TlIn2NpCl6 [C2/m] by r2SCAN+U → unit cell volume 695.4 Å³, number of atoms in the cell 20
body-centered cubic Ba by r2SCAN, at 300 K with vibrations → unit cell volume 132.4 Å³, number of atoms in the cell 2
Ba5Sb2AsO [Cmc2_1] by r2SCAN+rVV10 → unit cell volume 1259 Å³, number of atoms in the cell 36
TiCu5Sn2 [P4/mmm] by r2SCAN meta-GGA → unit cell volume (8 atoms) 117.0 Å³
ordered Cs0.5Li0.5Zn6Al [P-62m] by r2SCAN+rVV10 → cell volume V (16 atoms) 287.4 Å³
InAs by r2SCAN+rVV10 → volume of the conventional unit cell 225.0 Å³, number of formula units Z 4
KBaHgSb [F-43m] by SevenNet-l3i5 (machine-learned potential) → unit-cell volume (16 atoms) 610.5 Å³
TlCu7O4 [C2/m] by MACE-MPA-0 (machine-learned potential) → unit cell volume 358.0 Å³, number of formula units Z 2, volume per atom 14.91 Å³
Ba3Ga10GeO20 [C2/m] by r2SCAN meta-GGA → unit-cell volume 905.1 Å³, number of atoms in the cell 68
Zn2TeS [P-4m2] by GGA-PBEsol → volume of the unit cell 93.43 Å³, number of formula units Z 1
V4Mn7NiGa4 [P-43m] by r2SCAN meta-GGA (remark: doubtful) → conventional cell volume (Z = 1) 216.3 Å³
Sn2Nb2O7 [Fd-3m] by r2SCAN+rVV10 → conventional cell volume 1187 Å³, number of atoms in the cell 88
LiZrSb [P4/nmm] by r2SCAN meta-GGA → unit-cell volume 145.4 Å³, number of atoms in the cell 6
SrZrSb [P4/nmm] by r2SCAN meta-GGA → volume of the conventional unit cell (6 atoms) 177.1 Å³
MoGeAs [P3_212] by r2SCAN+rVV10 → volume of the unit cell 140.3 Å³, number of formula units Z 3
pyrochlore Y2V2O7 by r2SCAN meta-GGA → volume of the unit cell 998.8 Å³, number of formula units Z 8
GaY2N3 [Amm2] by r2SCAN meta-GGA → unit cell volume 367.6 Å³, number of atoms in the cell 24
WV3S4Te4 [P3m1] by rVV10 → volume of the conventional unit cell 262.3 Å³, number of atoms in the cell 12
Gd4SnPTe2 [P2/m] by GGA-PBEsol → unit cell volume (8 atoms) 221.0 Å³
ordered Hf0.75Zr0.25C [Cmmm] by r2SCAN meta-GGA → cell volume 202.1 Å³, number of atoms in the cell 16
GeSi7 [R3] by PET-OMat-S (machine-learned potential) → unit cell volume (hexagonal axes) 450.8 Å³, number of atoms in the cell 24, volume per atom 18.78 Å³
Ba3SrNb2O9 [P-3m1] by MACE-MPA-0 (machine-learned potential) → cell volume V (Z = 1) 246.4 Å³
C4H8N2O2Se [P-1] by HSE06+D3 → volume of the unit cell 336.2 Å³, number of atoms in the cell 34
InGaBSb3 [Imm2] by GGA-PBEsol → unit cell volume (12 atoms) 317.9 Å³, volume per atom 26.49 Å³
Sr4Si3O10 [I4/mmm] by rigid-ion Morse (force field) → unit cell volume 384.4 Å³, number of formula units Z 2
Ca2Pt9B5 [P3m1] by r2SCAN meta-GGA → unit cell volume 243.8 Å³, number of formula units Z 1
Cd5STe4 [Cm] by PET-MAD-S 1.6 (machine-learned potential) → cell volume V 662.1 Å³, number of formula units Z 2
Ir by vdW-DF2 → cell volume V 62.99 Å³, number of atoms in the cell 4, volume per atom 15.75 Å³
LaTa2Ge2C [P4/mmm] by r2SCAN meta-GGA → cell volume 109.2 Å³, number of formula units Z 1
HfZr2 [P6/mmm] by r2SCAN meta-GGA → conventional cell volume 67.92 Å³, number of atoms in the cell 3, volume per atom 22.64 Å³
V2Al3 [P4/m] by r2SCAN meta-GGA → cell volume 142.5 Å³, number of formula units Z 2
Sc2AlTe [Cmcm] by r2SCAN meta-GGA → volume of the unit cell (16 atoms) 372.0 Å³